Calculated properties

r2SCAN run on MnAm2N3 [No. 71] finished: shear modulus = 98 GPa, Young's modulus = 245 GPa
r2SCAN run on Sc3CSb [Pm-3m] finished: bulk modulus = 107 GPa
r2SCAN+U run on NiPt3O6 [No. 55] finished: density = 11.03 g/cm³, energy above competing phases = -24 meV/atom
r2SCAN+U run on CuTiF6 [I4/mmm] finished: field gradient Vzz (Cu) = 31.5 ×10²¹ V/m², field gradient's asymmetry (Cu) = 0.00, quadrupole coupling size (Cu) = 167 MHz, highest NQR line (Cu) = 83.7 MHz, field gradient Vzz (Ti) = 3.43 ×10²¹ V/m², field gradient's asymmetry (Ti) = 0.00
r2SCAN+U run on VxSn1−xO2 (x = 0.75) [No. 51], statistically disordered mixed crystal (remark: The cell didn't keep the structure that is given, since the atoms of one kind of site moved 0.18 Å together, so its values are those of a distorted form) finished: volume = 10 Å³/atom
r2SCAN run on Rb2Pb2Si2O7 [No. 164] finished: nearest neighbours (Si–O) = 1.63 Å, nearest neighbours (Pb–O) = 2.20 Å, nearest neighbours (Rb–O) = 3.03 Å
r2SCAN run on MoMnIrGe [No. 216] finished: reflectance (450 nm) = 52 %, reflectance (550 nm) = 56 %, reflectance (633 nm) = 52 %, reflectance (650 nm) = 50 %
r2SCAN+rVV10 with HSE06 band edges run on La2CuGaSe5 [No. 36], substitutional N impurity at the Se site, site 4a at 0 0.29 0.03 finished: transition level above valence band (0/-1) = 0.61 eV, transition level below conduction band (0/-1) = 0.79 eV
r2SCAN run on Zr3Nb2Ge3 [P63/mcm], (10-12) surface finished: surface energy = 2.1 J/m2
SevenNet-l3i5 (machine-learned potential) run on Ir3CuAl4 [No. 139], I4/mmm order with 50% unlike pairs finished: bulk modulus = 205 GPa
HSE06 run on Ca3Ag2Zn [No. 123], (101) facet, 6.9 Å film (remark: doubtful) finished: density of states within about 0.2 eV of the Fermi level = 0.540 states/eV per atom
r2SCAN run on Li8PuS6 [R-3] finished: hole mass (in the ab plane) = 2.0 m_e, hole mass (along c) = 2.5 m_e
r2SCAN run on K5Pb2F13 [C2/m] finished: nearest neighbours (Pb–F) = 2.11 Å, nearest neighbours (K–F) = 2.58 Å
r2SCAN run on Pt2AgAu [No. 99] finished: absorption of a small sphere in water (400 to 700 nm) = 17 μm²/μm³, absorption of a small sphere in water (700 to 1350 nm) = 3.5 μm²/μm³
PBEsol run on ordered Zn0.75Hg0.25S [No. 38] finished: theoretical band gap = 1.1 eV
r2SCAN run on Mg2IrPd [No. 123] finished: shear modulus = 64.1 GPa, Young's modulus = 165 GPa, Poisson ratio = 0.29, density = 9.51 g/cm³, hydrostatic bulk modulus = 128 GPa, universal anisotropy index = 0.41
r2SCAN run on AlF3 [Fd-3m] finished: static dielectric constant = 4; vs measured: AlF3 (R-3c): static permittivity = 6
r2SCAN run on L12 VNi3 finished: lowest optical phonon at the zone centre (negative if imaginary) = 206.0 cm⁻¹
PBEsol run on Y5CuTe4 [No. 87] finished: volume = 27 Å³/atom
r2SCAN run on Ta3V2Ru [No. 123] finished: interband ε2 (0.5 eV) = 68, interband ε2 (0.75 eV) = 48, interband ε2 (1 eV) = 27, interband ε2 (1.25 eV) = 28, interband ε2 (1.5 eV) = 29, interband ε2 (2 eV) = 24
r2SCAN run on NaDyS2 [No. 166] finished: strongest Raman line = 220 cm-1, mean electronic permittivity = 4.81
r2SCAN run on Tl2Au4S3 [No. 59], neutral S antisite on the Au site (site 1 of 2), 36-atom cell finished: net spin moment of the cell = 1 μB, largest spin moment on one atom = 0.242 μB
r2SCAN with HSE06 band edges run on calcium selenate (CaSeO4) [No. 88], substitutional C impurity at the O site finished: transition level above valence band (+1/0) = 4.29 eV, transition level below conduction band (+1/0) = 1.49 eV
PBEsol run on MgY2HfO6 [No. 146] finished: volume = 13 Å³/atom
r2SCAN+rVV10 run on SiC (110) [F-43m] covered by Y3Al5O12 (110) finished: shortest distance across = 1.61 Å
r2SCAN run on Gd4IrIn [F-43m] finished: nearest neighbours (Gd–Ir) = 2.84 Å, nearest neighbours (In–In) = 3.19 Å, nearest neighbours (Gd–In) = 3.29 Å
r2SCAN+U run on Ba6Y2Fe4O15 [P2/c] finished: electron density of states mass = 15 m_e, effective density of conduction states at 300 K = 1.4e+21 per cm³, distance to the next conduction band of its spin = 0.00 eV, hole mass = 20 m_e, hole density of states mass = 8.2 m_e, effective density of valence states at 300 K = 5.9e+20 per cm³
r2SCAN run on ordered Ba0.5Ca0.5Mg3 [No. 38] finished: nearest neighbours (Mg–Mg) = 3.09 Å, nearest neighbours (Ca–Mg) = 3.48 Å, nearest neighbours (Ba–Mg) = 3.53 Å
r2SCAN+rVV10 run on BaSr2Te3 [No. 71] finished: mean Bader charge (Ba) = 1.40 e, mean Bader charge (Sr) = 1.49 e, mean Bader charge (Te) = -1.46 e
PBEsol run on Ir6Al2B [No. 225] finished: theoretical band gap = 0.0 eV
r2SCAN run on NiRuIrPt [No. 99] finished: permittivity at 633 nm (ε1) = -27, permittivity at 633 nm (ε2) = 36
DD-RSH-CAM run on Ag2CdSiSe2S2 [No. 5], substitutional N impurity at the Se site finished: transition level above valence band (0/-1) = 0.51 eV, transition level below conduction band (0/-1) = 1.65 eV